Simulation summary

r2SCAN+SOC predicts that Cs₆H₂ClF₃ (C2/m) has a r²SCAN bandgap including SOC of 3.75 eV.
r2SCAN+SOC gives C₈H₅NO₅ (P2₁/c) a r²SCAN bandgap including SOC of 2.20 eV.
r2SCAN+SOC gives C2H9GeNO (Pnma) a r²SCAN bandgap including SOC of 3.92 eV.
r2SCAN+SOC predicts that Cs₂Cu₂PdBr₆ (C2/m) has a r²SCAN bandgap including SOC of 0.66 eV.
r2SCAN+SOC gives ThBrCl₃ (Cmcm) a r²SCAN bandgap including SOC of 3.48 eV.
r2SCAN+SOC gives C12H12CdO6 (C2/c) a r²SCAN bandgap including SOC of 2.47 eV.
r2SCAN+SOC gives RbInTe2 (I4/mcm) a r²SCAN bandgap including SOC of 1.21 eV.
r2SCAN+SOC predicts that MgAl₂O₄ (magnesium aluminate) (R3m) has a r²SCAN bandgap including SOC of 5.65 eV.